Simulation summary

Nb₄SiC₂ (No. 63) | r²SCAN | Nb 4d projected DOS at the Fermi level (states/eV per Nb atom) 0.53 | Si 3p projected DOS at the Fermi level (states/eV per Si atom) 0.082 | C 2p projected DOS at the Fermi level (states/eV per C atom) 0.077
PdIr₂Mg₂Sc₅ (No. 127) | r²SCAN | Sc 3d projected DOS at the Fermi level (states/eV per Sc atom) 1.10 | Ir 5d projected DOS at the Fermi level (states/eV per Ir atom) 0.34 | Pd 4d projected DOS at the Fermi level (states/eV per Pd atom) 0.20
CrV₃B₄ (No. 25) | r²SCAN | V 3d projected DOS at the Fermi level (states/eV per V atom) 0.63 | Cr 3d projected DOS at the Fermi level (states/eV per Cr atom) 0.84 | B 2p projected DOS at the Fermi level (states/eV per B atom) 0.063
AlNb₃N (No. 63) | r²SCAN | Nb 4d projected DOS at the Fermi level (states/eV per Nb atom) 0.70 | Al 3p projected DOS at the Fermi level (states/eV per Al atom) 0.12 | N 2p projected DOS at the Fermi level (states/eV per N atom) 0.10
YTi3Fe8 (R3m) | r²SCAN | Y 4d projected DOS at the Fermi level (states/eV per Y atom) 0.31 | Ti 3d projected DOS at the Fermi level (states/eV per Ti atom) 0.56 | Fe 3d projected DOS at the Fermi level (states/eV per Fe atom) 0.43
Al₂Pd₃Zr₃ (No. 193) | r²SCAN | Zr 4d projected DOS at the Fermi level (states/eV per Zr atom) 1.07 | Pd 4d projected DOS at the Fermi level (states/eV per Pd atom) 0.23 | Al 3p projected DOS at the Fermi level (states/eV per Al atom) 0.43
Ba3Zn2Ga3 (Cmcm) | r²SCAN | Ba 5d projected DOS at the Fermi level (states/eV per Ba atom) 0.65 | Zn 3d projected DOS at the Fermi level (states/eV per Zn atom) 0.012 | Ga 4s projected DOS at the Fermi level (states/eV per Ga atom) 0.027 | Ga 4p projected DOS at the Fermi level (states/eV per Ga atom) 0.65
Al₃NiTi₁₂ (No. 123) | r²SCAN | Ti 3d projected DOS at the Fermi level (states/eV per Ti atom) 1.13 | Ni 3d projected DOS at the Fermi level (states/eV per Ni atom) 0.60 | Al 3p projected DOS at the Fermi level (states/eV per Al atom) 0.14
Hf2PdZn3 (Fmmm) | r²SCAN | Hf 5d projected DOS at the Fermi level (states/eV per Hf atom) 1.37 | Pd 4d projected DOS at the Fermi level (states/eV per Pd atom) 0.29 | Zn 3d projected DOS at the Fermi level (states/eV per Zn atom) 0.020
BaYSe2 (R3m) | r²SCAN+rVV10 | Ba 5d projected DOS at the Fermi level (states/eV per Ba atom) 1.08 | Y 4d projected DOS at the Fermi level (states/eV per Y atom) 0.96 | Se 4p projected DOS at the Fermi level (states/eV per Se atom) 0.059
Mn₃WZr₂ (No. 166) | r²SCAN | Zr 4d projected DOS at the Fermi level (states/eV per Zr atom) 0.37 | W 5d projected DOS at the Fermi level (states/eV per W atom) 0.38 | Mn 3d projected DOS at the Fermi level (states/eV per Mn atom) 0.63
Zr₆C₅ (No. 15) | r²SCAN | Zr 4d projected DOS at the Fermi level (states/eV per Zr atom) 0.36 | C 2p projected DOS at the Fermi level (states/eV per C atom) 0.10
Heusler SnMnCu₂ | r²SCAN | Cu 3d projected DOS at the Fermi level (states/eV per Cu atom) 0.052 | Mn 3d projected DOS at the Fermi level (states/eV per Mn atom) 0.37 | Sn 5s projected DOS at the Fermi level (states/eV per Sn atom) 0.038 | Sn 5p projected DOS at the Fermi level (states/eV per Sn atom) 0.24
SnCuPt₃ (No. 15) | r²SCAN | Pt 5d projected DOS at the Fermi level (states/eV per Pt atom) 0.36 | Cu 3d projected DOS at the Fermi level (states/eV per Cu atom) 0.18 | Sn 5s projected DOS at the Fermi level (states/eV per Sn atom) 0.068 | Sn 5p projected DOS at the Fermi level (states/eV per Sn atom) 0.27
Y3RhIr2 (P4/mmm) | r²SCAN | Y 4d projected DOS at the Fermi level (states/eV per Y atom) 0.16 | Rh 4d projected DOS at the Fermi level (states/eV per Rh atom) 0.28 | Ir 5d projected DOS at the Fermi level (states/eV per Ir atom) 0.35
InZn₂Sc₂ (No. 127) | r²SCAN | Sc 3d projected DOS at the Fermi level (states/eV per Sc atom) 0.99 | Zn 3d projected DOS at the Fermi level (states/eV per Zn atom) 0.016 | In 5s projected DOS at the Fermi level (states/eV per In atom) 0.020 | In 5p projected DOS at the Fermi level (states/eV per In atom) 0.22
IrRh₃Nb₁₂ (No. 47) | r²SCAN | Nb 4d projected DOS at the Fermi level (states/eV per Nb atom) 0.55 | Rh 4d projected DOS at the Fermi level (states/eV per Rh atom) 0.41 | Ir 5d projected DOS at the Fermi level (states/eV per Ir atom) 0.27
SrLa3Fe4O12 (Pm) | r²SCAN+U | Sr 4d projected DOS at the Fermi level (states/eV per Sr atom) 0.004 | La 5d projected DOS at the Fermi level (states/eV per La atom) 0.006 | La 4f projected DOS at the Fermi level (states/eV per La atom) 0.004 | Fe 3d projected DOS at the Fermi level (states/eV per Fe atom) 0.17 | O 2p projected DOS at the Fermi level (states/eV per O atom) 0.14
Y2Ag (Pnma) | r²SCAN | Y 4d projected DOS at the Fermi level (states/eV per Y atom) 1.06 | Ag 4d projected DOS at the Fermi level (states/eV per Ag atom) 0.056
EuBa (No. 129) | r²SCAN | Ba 5d projected DOS at the Fermi level (states/eV per Ba atom) 0.82 | Eu 5d projected DOS at the Fermi level (states/eV per Eu atom) 0.54 | Eu 4f projected DOS at the Fermi level (states/eV per Eu atom) 0.12
Al₃AgSc₁₂ (No. 123) | r²SCAN | Sc 3d projected DOS at the Fermi level (states/eV per Sc atom) 0.98 | Ag 4d projected DOS at the Fermi level (states/eV per Ag atom) 0.079 | Al 3p projected DOS at the Fermi level (states/eV per Al atom) 0.19
SrAg6Au6 (Immm) | r²SCAN | Sr 4d projected DOS at the Fermi level (states/eV per Sr atom) 0.38 | Ag 4d projected DOS at the Fermi level (states/eV per Ag atom) 0.036 | Au 5d projected DOS at the Fermi level (states/eV per Au atom) 0.071
RhY₄ (No. 6) | r²SCAN | Y 4d projected DOS at the Fermi level (states/eV per Y atom) 0.96 | Rh 4d projected DOS at the Fermi level (states/eV per Rh atom) 0.23
YScIrCu (F-43m) | r²SCAN | Y 4d projected DOS at the Fermi level (states/eV per Y atom) 0.59 | Sc 3d projected DOS at the Fermi level (states/eV per Sc atom) 0.58 | Ir 5d projected DOS at the Fermi level (states/eV per Ir atom) 0.36 | Cu 3d projected DOS at the Fermi level (states/eV per Cu atom) 0.12